At the r2SCAN+rVV10 with HSE06 band edges level, a vacant In site in orthorhombic In2S4Sr [Fddd] (32h site at (0.09, 0, 0.95), under the most favorable growth conditions for the defect) (remark: further charges may be stable) shows an E_form at the VBM (q = +3) of -0.27 eV, an E_form at the VBM (q = +2) of 0.20 eV, an E_form at the VBM (q = +1) of 0.78 eV, an E_form at the VBM (q = -1) of 3.81 eV, an E_form at the VBM (q = -2) of 5.86 eV and an E_form at the VBM (q = -3) of 7.97 eV.
According to r2SCAN+rVV10 with HSE06 band edges, a vacant P site in hexagonal In2P2Sr [P63/mmc] (at the allowed chemical potentials that minimize its formation energy) has an E_form at the VBM (q = +1) of 1.71 eV, an E_form at the VBM (q = 0) of 1.91 eV, an E_form at the VBM (q = -1) of 2.32 eV, an E_form at the VBM (q = -2) of 3.19 eV and an E_form at the VBM (q = -3) of 4.27 eV.